Simulation summary

[SG4] PbSeS (No. 31) (remark: doubtful: the cell and its end members may not have kept one structure): mixing enthalpy with respect to Pnnm PbSe2 and Pnnm PbS2 = 10.98 meV/atom